Compound; Space group; Functional; Remark; Result
K3TaTe4; Pnma; r2SCAN+rVV10; -; total spin moment 0.00 μB/formula unit
CaHgO2; R-3m; r2SCANh; -; net moment 0.00 μB/formula unit
Mg3SnTe4; #164; r²SCAN; -; net magnetisation 0.00 μB per formula unit
Se4SnV; #10; DFT-LDA; another spin order may be lower; net magnetisation 0.66 μB per formula unit
Fe2Ga4Hf3; #12; r²SCAN; -; total magnetization per formula unit 0.00 μB
AlMg4NaP4; #12; r²SCAN; -; net magnetic moment 0.00 μB per formula unit
Mg3Pt4Sc; #229; r²SCAN; -; magnetic moment per formula unit 0.00 μB
Eu2GeO4; P21; r²SCAN; -; total magnetic moment 14.0 μB/formula unit
MgGd4Pt; F-43m; PBE+U; another spin order may be lower; net magnetic moment 30.44 μB/formula unit
Si2Ti2Y; #139; r²SCAN; -; total magnetic moment per formula unit 0.00 μB
CeCl8MnNa2; #10; r2SCAN+U+rVV10; -; magnetic moment 5.00 μB per formula unit
Ga3GeV4; #123; GGA-PBEsol; -; net moment 0.00 μB/formula unit
BaLi2O2; #164; r2SCAN+rVV10; -; total magnetization per formula unit 0.00 μB
Ca2CuFe2O7Sr; #123; r2SCAN+U; -; net moment 0.00 μB/formula unit
Sc2(CN2)3; R-3c; r2SCAN+rVV10; -; total spin moment 0.00 μB per formula unit
SnCl4·3H2O; #14; r2SCAN+rVV10; -; magnetic moment 0.00 μB per formula unit